a learned potential run on CsTi4Ge2Si2Te4 (Cmm2, orthorhombic), pair: Ge Si finished: lowest two-atom swap energy from a machine-learned potential (MLIP-relaxed cells, no DFT relaxation) = -0.04 eV, MLIP energy of the most stable alternative ordering relative to the crystal (smallest cells, or any cell if clearly below the crystal, relaxed with the MLIP but not DFT) = 0.0 meV/atom